r2SCAN+rVV10 run on Sc3Se2S2 (C2/m), (201) surface finished: work function = 4.10 eV
r2SCAN+rVV10 run on MgMnIn4Se8 (R3m), (0001) surface, ending in Mn over Mg finished: work function = 3.83 eV
DFT-r2SCAN run on Li7In2 (P-3m1), (01-11) surface finished: work function = 2.97 eV
DFT-r2SCAN run on orthorhombic Hf6Zr3N(100) slab (Cmc21) finished: work function = 3.10 eV
DFT-r2SCAN run on tetragonal CaMn4Al8(110) slab (I4/mmm), terminated by 2 Al over 2 Al and 2 Mn finished: work function = 4.19 eV
DFT-PBEsol run on monoclinic Ca2Ni2Ga3(100) slab (C2/m), 13.4 Å thick film finished: work function = 3.25 eV
DFT-r2SCAN run on MgTi5O10 (P21/m), (001) surface, ending in 2 O over MgO finished: work function = 3.26 eV
DFT-r2SCAN run on monoclinic Tb2Pd5Ge2(11-2) slab (C2/m) finished: work function = 3.98 eV
DFT-r2SCAN run on CoSn (P6/mmm), (10-10) surface, ending in CoSn over Sn finished: work function = 4.32 eV
DFT-r2SCAN run on monoclinic Fe5Co2Al7(104) slab (P2/m) finished: work function = 4.72 eV
DFT-r2SCAN run on orthorhombic ScRh4Si2(001) slab (Pnma), different surface termination finished: work function = 4.30 eV
HSE06+D3(BJ) run on monoclinic TaMo2S3Se3 (Cm), 2D slab, 1-layer (remark: doubtful) finished: work function = 5.76 eV
DFT-r2SCAN run on tetragonal NbPd6Au(001) slab (P4/mmm), terminated by 2 Pd over NbPd finished: work function = 4.51 eV
DFT-r2SCAN run on orthorhombic Bi3TiO7(110) slab (C2221), terminated by O over O and O finished: work function = 5.16 eV
DFT-r2SCAN run on hexagonal Mo4Ga2C3(0001) slab (P-6m2) finished: work function = 4.18 eV
DFT-r2SCAN run on tetragonal BaScAu(100) slab (P4/nmm), 7.2 Å thick film finished: work function = 2.55 eV
r2SCAN+rVV10 run on Ge2Sb2S5 (P-3m1), (01-13) surface, ending in S over S finished: work function = 5.57 eV
HSE03 run on TiRh2, thin (010)-oriented layer, roughly 12 Å in thickness, outermost Ti sites occupied by Mn finished: work function = 4.79 eV
DFT-r2SCAN run on orthorhombic Y4Pd3Si(011) slab (Pmm2), terminated by Y over Pd and Pd finished: work function = 3.56 eV
DFT-r2SCAN run on LaRu3B2 (P6/mmm), (10-10) surface, ending in B over 2 Ru finished: work function = 5.18 eV
DFT-r2SCAN run on cubic MnNiSn(110) slab (F-43m), 10.2 Å thick film finished: work function = 4.34 eV
DFT-r2SCAN run on orthorhombic NbSn2(001) slab (Fddd), terminated by half a layer of Sn over Sn finished: work function = 4.34 eV
DFT-r2SCAN run on GaSi23 (Pm-3n), (111) surface, ending in Si over 3 Si finished: work function = 4.97 eV
DFT-r2SCAN run on Sc2WB6 (P6/mmm), (21-31) surface finished: work function = 3.78 eV